Calculated properties

Rb2InHfV3O12 in P213, #198 / r2SCAN+U / ΔE_f -2.62 eV per atom
Ti4CN3 in Pmmm, #47 / GGA-PBEsol / ΔE_f -1.70 eV per atom
Ho2OsB6 in Pbam, #55 / r²SCAN / ΔE_f -0.76 eV per atom
ZrW2MoSi8 in Pmmm, #47 / r²SCAN / ΔE_f -0.33 eV per atom